Simulation summary

compound & symmetry & theory & remark & result \\
\hline
tetragonal MgSc3Ir2 & P4/mmm & HSE & - & conventional cell volume 116.9 Å³; number of atoms in the cell 6 \\
Rb2Mg3SiAs4 & C222 & PET-OMat-S (machine-learned potential) & - & volume of the unit cell 558.2 Å³; number of atoms in the cell 20 \\
cubic Ni2AlGe & Fm-3m & r²SCAN & - & unit-cell volume 190.1 Å³; number of formula units Z 4 \\
hexagonal GeNb3S6 & P63/mcm & r²SCAN+rVV10 & - & cell volume V (20 atoms) 389.6 Å³ \\
tetragonal SNF & P-421c & r²SCAN+D3(BJ) & doubtful: two programs disagree under rev-vdW-DF2 & conventional cell volume 336.9 Å³; number of formula units Z 8; volume per atom 14.04 Å³ \\
triclinic C10H11BrN3O3Re & P-1 & r²SCAN+rVV10 & - & cell volume V 644.4 Å³; number of formula units Z 2; volume per atom 11.11 Å³ \\
tetragonal TiI2F2 & I4/mmm & r²SCAN+D4 & - & volume of the unit cell 258.4 Å³; number of formula units Z 2 \\
tetragonal Fe3B2 & P4/mbm & r²SCAN & - & unit cell volume 88.40 Å³; number of atoms in the cell 10 \\
cubic Tl2Ba2O3 & I213 & r²SCAN & - & unit cell volume 590.2 Å³; number of atoms in the cell 28; volume per atom 21.08 Å³ \\
orthorhombic U3Rh4Ge4 & Immm & r²SCAN & - & unit-cell volume (22 atoms) 415.8 Å³ \\
Bi2Ti2S5 & P-6m2 & r²SCAN+D4 & - & volume of the conventional unit cell (9 atoms) 195.3 Å³ \\
telluronevskite (Bi3TeSe2) & - & rev-vdW-DF2 & - & cell volume V (Z = 2) 379.0 Å³; volume per atom 31.58 Å³ \\